Compound  Space group  Method  Remark  Result
FeNiP  Pnma  DFT (r2SCAN)  -  volume of the conventional unit cell (12 atoms) 133.3 Å³; volume per atom 11.11 Å³
Sn2Rh2Sr  I4/mmm  rev-vdW-DF2  -  volume of the conventional unit cell (10 atoms) 235.1 Å³
Ni6MnTiSc4  P-3m1  DFT (r2SCAN)  -  volume of the conventional unit cell (12 atoms) 174.5 Å³; volume per atom 14.55 Å³
HfGdN2  R-3m  DFT (PBEsol)  -  volume of the conventional unit cell (hexagonal axes) 153.9 Å³; number of atoms in the cell 12
Pt2LaCaP2  P-3m1  DFT (r2SCAN)  -  volume of the conventional unit cell (6 atoms) 123.1 Å³
V2MoS5Te  P3m1  rVV10  -  volume of the conventional unit cell 173.7 Å³; number of atoms in the cell 9
In5P3As2  R3m  DFT (PBE)  -  volume of the conventional unit cell (hexagonal axes) 830.8 Å³; number of formula units Z 3; volume per atom 27.69 Å³
SnTiTe4  P3m1  DFT-LDA  -  volume of the conventional unit cell 164.7 Å³; number of formula units Z 1
MgBi2Te4  C2/m  r2SCAN+rVV10  -  volume of the conventional unit cell 923.7 Å³; number of atoms in the cell 28
Ba2PBr  R-3m  DFT (PBEsol)  -  volume of the conventional unit cell (hexagonal axes, 12 atoms) 430.7 Å³
AuAg4Mg5  P4/mmm  DFT (r2SCAN)  -  volume of the conventional unit cell 179.0 Å³; number of atoms in the cell 10; volume per atom 17.90 Å³
Cd2MgS3  I-4m2  DFT (PBE)  -  volume of the conventional unit cell (Z = 2) 300.3 Å³
Al5Cu  P-3m1  MACE-MPA-0 (machine-learned potential)  -  volume of the conventional unit cell 186.7 Å³; number of formula units Z 2; volume per atom 15.55 Å³
Ga2Rb2As2O  C2/m  DFT (PBEsol)  -  volume of the conventional unit cell (14 atoms) 336.0 Å³
MnPS4  P-1  r2SCAN+rVV10  -  volume of the conventional unit cell 251.8 Å³; number of atoms in the cell 12
V2S3  R-3c  DFT (r2SCAN)  -  volume of the conventional unit cell (hexagonal axes) 466.6 Å³; number of formula units Z 6
Sc5Pt2Au3PbSn2Bi2  Imm2  hybrid DFT (HSE06)  -  volume of the conventional unit cell 682.2 Å³; number of formula units Z 2
GaCoRuGe  F-43m  SevenNet-0 (machine-learned potential)  -  volume of the conventional unit cell 209.3 Å³; number of atoms in the cell 16
Al4Mo2Zr  I4/mmm  DFT (r2SCAN)  -  volume of the conventional unit cell 229.5 Å³; number of formula units Z 2
Cr2Te4O11  P2_1/c  r2SCAN+U  -  volume of the conventional unit cell (34 atoms) 514.8 Å³; volume per atom 15.14 Å³
C11H4F3NS  P-1  r2SCAN+rVV10  -  volume of the conventional unit cell (40 atoms) 442.8 Å³
Ni2RhS4  P-1  DFT (r2SCAN)  -  volume of the conventional unit cell (Z = 1) 107.1 Å³; volume per atom 15.30 Å³
PbSi4C5  P3m1  r2SCAN+D3(BJ)  -  volume of the conventional unit cell (Z = 1) 116.9 Å³; volume per atom 11.69 Å³
MgPb4S3Se2  R3m  HSE12  -  volume of the conventional unit cell (hexagonal axes) 1000 Å³; number of formula units Z 3
2H-CuGaO2  P63/mmc  MACE-MPA-0 (machine-learned potential)  -  volume of the conventional unit cell (Z = 2) 91.81 Å³; volume per atom 11.48 Å³
CuCoWTi  Pm  DFT (r2SCAN)  doubtful  volume of the conventional unit cell (Z = 2) 108.5 Å³
AgCs3O2  P4_2/mnm  DFT (r2SCAN)  -  volume of the conventional unit cell (Z = 2) 349.7 Å³
HgAgS  Cmcm  PET-OMAD-S (machine-learned potential)  -  volume of the conventional unit cell (12 atoms) 277.7 Å³; volume per atom 23.14 Å³
Cs3AuBr2  I4/mmm  DFT (PBEsol)  -  volume of the conventional unit cell (Z = 2) 553.0 Å³
BiThLaN  P4/nmm  DFT (r2SCAN)  -  volume of the conventional unit cell (8 atoms) 213.3 Å³
LaAgAs  P-6m2  vdW-DF-C09  -  volume of the conventional unit cell (3 atoms) 70.83 Å³; volume per atom 23.61 Å³
InCu3Se4  P-4m2  DFT (PBEsol)  -  volume of the conventional unit cell (Z = 1) 174.5 Å³; volume per atom 21.81 Å³